| crystal | symmetry | case | functional | remark | result | measured |
|---|---|---|---|---|---|---|
| platinum diselenide (PtSe2) | P-3m1 | - | BLYP | it relaxed far from the starting structure | a-axis length 3.820 Å; c 10.914 Å | a = 3.75, c = 5.06 Å (hexagonal) |
| Nb2Ta5 | I4/mmm | - | r2SCAN | - | a-axis length 3.303 Å; c 23.17 Å; theoretical density 14.33 g/cc; mean nearest-neighbour distance 2.859 Å; shortest Ta–neighbor distance in the first coordination shell 2.862 Å; first-shell Ta bond distance (max.) 2.868 Å | - |
| Cd2Hg2MgTe5 | Imm2 | biaxially strained by +3% in the (001) plane | HSE06 | - | a-axis length 4.773 Å; lattice constant b 4.773 Å; c 31.30 Å; theoretical density 6.002 g/cc; mean nearest-neighbour distance 2.848 Å; shortest Mg–neighbor distance in the first coordination shell 2.817 Å | - |
| rock-salt EuTe | Fm-3m | - | optB86b-vdW | - | a-axis length 6.455 Å | a = 6.61 Å |
| AgCuIn2Se4 | I-42m | - | r2SCAN | - | a-axis length 5.947 Å; c 11.86 Å; theoretical density 5.678 g/cc; mean nearest-neighbour distance 2.494 Å | - |
| AlAs2Ga3Sb2 | C2 | - | r2SCAN | - | a-axis length 13.16 Å; lattice constant b 5.917 Å; c 5.915 Å | - |
| Co3NbTi2 | Amm2 | under 10 GPa | PBEsol | - | a-axis length 4.195 Å; lattice constant b 2.619 Å; c 13.76 Å; theoretical density 8.030 g/cc; mean nearest-neighbour distance 2.453 Å; shortest Ti–neighbor distance in the first coordination shell 2.381 Å | - |
| AsBrZn2 | I-42d | - | r2SCAN | - | a-axis length 5.800 Å; c 11.86 Å; theoretical density 4.757 g/cc; mean nearest-neighbour distance 2.452 Å; average nearest-neighbor distance around Br (CN = 4) 2.726 Å | - |